DFT results

According to r²SCAN, PbAlTeO6 (space group P-31c) has an E above hull of 43 meV per atom, a cohesive energy of 4.57 eV per atom, a total DOS at the Fermi energy of 0.24 per eV per atom, a Sommerfeld parameter γ from the bare DOS at E_F of 5.04 mJ/(mol K²), a mass per unit volume of 6.83 g/cc and a formation energy per atom including spin-orbit coupling of -1.667 eV per atom. At the r²SCAN level, Cr2CoIr (space group I4/mmm) shows an E above hull of 102 meV per atom, a cohesive energy of 4.73 eV per atom, a total DOS at the Fermi energy of 1.00 per eV per atom, a Sommerfeld parameter γ from the bare DOS at E_F of 9.44 mJ/(mol K²), a mass per unit volume of 11.5 g/cc and a formation energy per atom including spin-orbit coupling of -0.025 eV per atom. According to r²SCAN, Pd2AgGa8 (space group C2/m) has an E above hull of 84 meV per atom, a cohesive energy of 3.24 eV per atom, a total DOS at the Fermi energy of 0.25 per eV per atom, a Sommerfeld parameter γ from the bare DOS at E_F of 6.5 mJ/(mol K²) and a mass per unit volume of 7.48 g/cc. According to r²SCAN, AuSbTeO6 (space group P-31c) has an E above hull of 110 meV per atom, a cohesive energy of 3.68 eV per atom, a total DOS at the Fermi energy of 0.12 per eV per atom, a Sommerfeld parameter γ from the bare DOS at E_F of 2.43 mJ/(mol K²), a mass per unit volume of 7.19 g/cc and a formation energy per atom including spin-orbit coupling of -0.842 eV per atom. At the r²SCAN level, ordered Y5Ge1.5Si1.5 (space group P-62m) shows an E above hull of 0.0 meV per atom, a cohesive energy of 5.03 eV per atom, a total DOS at the Fermi energy of 0.50 per eV per atom, a Sommerfeld parameter γ from the bare DOS at E_F of 9.52 mJ/(mol K²) and a mass per unit volume of 4.95 g/cc. According to r²SCAN, FeCoPd4 (space group C2/m) has an E above hull of 32 meV per atom, a cohesive energy of 4.39 eV per atom, a total DOS at the Fermi energy of 0.49 per eV per atom, a Sommerfeld parameter γ from the bare DOS at E_F of 6.84 mJ/(mol K²) and a mass per unit volume of 10.69 g/cc. At the r²SCAN level, ScPt12Sn3 (space group P4/mmm) shows an E above hull of 0.0 meV per atom, a cohesive energy of 5.70 eV per atom, a total DOS at the Fermi energy of 0.41 per eV per atom, a Sommerfeld parameter γ from the bare DOS at E_F of 15.4 mJ/(mol K²), a mass per unit volume of 17.61 g/cc and a formation energy per atom including spin-orbit coupling of -0.541 eV per atom. At the r²SCAN level, Y5Rh2O12 (space group C2/m) shows an E above hull of 0.0 meV per atom, a cohesive energy of 6.32 eV per atom, a total DOS at the Fermi energy of 0.25 per eV per atom, a Sommerfeld parameter γ from the bare DOS at E_F of 11.4 mJ/(mol K²) and a mass per unit volume of 5.63 g/cc. At the r²SCAN level, Co2Ge (space group Pnma) shows an E above hull of 81 meV per atom, a cohesive energy of 4.43 eV per atom, a total DOS at the Fermi energy of 0.58 per eV per atom, a Sommerfeld parameter γ from the bare DOS at E_F of 4.08 mJ/(mol K²) and a mass per unit volume of 9.30 g/cc. Experiment gives Co2Ge (hexagonal, P63/mmc) a density of 8.91 g/cm³ (theoretical). According to r²SCAN, Lu3As2Se (space group P-3m1) has an E above hull of 9 meV per atom, a cohesive energy of 5.33 eV per atom, a total DOS at the Fermi energy of 0.22 per eV per atom, a Sommerfeld parameter γ from the bare DOS at E_F of 3.12 mJ/(mol K²) and a mass per unit volume of 9.20 g/cc. At the r²SCAN level, CaRh2As2 (space group P4/nmm) shows an E above hull of 41 meV per atom, a cohesive energy of 4.58 eV per atom, a total DOS at the Fermi energy of 0.52 per eV per atom, a Sommerfeld parameter γ from the bare DOS at E_F of 6.10 mJ/(mol K²) and a mass per unit volume of 7.34 g/cc. At the r²SCAN level, BaPdIn2Sn (space group I4mm) shows an E above hull of 0.0 meV per atom, a cohesive energy of 3.51 eV per atom, a total DOS at the Fermi energy of 0.41 per eV per atom, a Sommerfeld parameter γ from the bare DOS at E_F of 4.80 mJ/(mol K²), a mass per unit volume of 7.24 g/cc and a formation energy per atom including spin-orbit coupling of -0.672 eV per atom.